With r2SCAN+rVV10, we obtain for C20H28Na2O26Zn in C2/m a first-neighbor distance r(H–O) of 0.97 Å, a first-neighbor distance r(H–C) of 1.08 Å, a first-neighbor distance r(C–O) of 1.22 Å, a shortest C–C distance of 1.39 Å, a first-neighbor distance r(Zn–O) of 2.05 Å and a first-neighbor distance r(Na–O) of 2.28 Å.
With r2SCAN meta-GGA, we obtain for MnRh5S8 in F-43m a first-neighbor distance r(Rh–S) of 2.34 Å and a first-neighbor distance r(Mn–S) of 2.35 Å.